Simulation summary

According to PBEsol+DMFT, YNi2P2 (P-3m1) has a largest persistent d-electron local moment in the paramagnet of 0.074 μ_B, a largest unscreened (instantaneous) d-shell local moment of 1.029 μ_B and an effective mass enhancement of 1.212.